Simulation summary

PbCd2SeTe2 in Cm by GGA-PBEsol → unit cell volume (Z = 4) 769.8 Å³, volume per atom 32.07 Å³
CsSi$_{3}$P$_{2}$ in Fdd2 by r2SCAN+rVV10 → unit cell volume 2330 Å³, number of formula units Z 16
FeCuC5N6O in I4mm by MACE-MPA-0 (machine-learned potential) → unit cell volume 557.2 Å³, number of atoms in the cell 28
ZrPdSb in Pnma by r²SCAN → unit cell volume 236.5 Å³, number of formula units Z 4
WP$_{4}$ in C2/c by HSE → unit cell volume (Z = 4) 320.5 Å³
V$_{2}$MoO$_{8}$ in C2/m by r²SCAN → unit cell volume 274.6 Å³, number of atoms in the cell 22
CuCo$_{2}$ in P$\bar{3}$m1 by PET-OMat-S (machine-learned potential) → unit cell volume (Z = 1) 33.51 Å³
PtGeSTe in R3m by GGA-PBEsol → unit cell volume (hexagonal axes) 235.1 Å³, number of formula units Z 3